[r2SCAN+rVV10] MoFr3S4 (Pmmn, #59): site moments (Mo) = 0.57 μB